DFT (r2SCAN) gives Mn2Rh3Pt3 (Pmmm) a total magnetic moment per atom of 0.0 Bohr magnetons per atom.
r2SCAN+U gives KNaCuP2O7 (P2_1/c) a total magnetic moment per atom of 0.0 Bohr magnetons per atom.
BEEF-vdW predicts that Ti6Ga2C (Fm-3m) has a total magnetic moment per atom of 0.2 Bohr magnetons per atom.
TM predicts that RuRhCo (P3m1) has a total magnetic moment per atom of 0.7 Bohr magnetons per atom.